Computed values

At the PBEsol level, LiNbRhTl (space group F-43m) (remark: doubtful) shows an ε(0) of 41.0.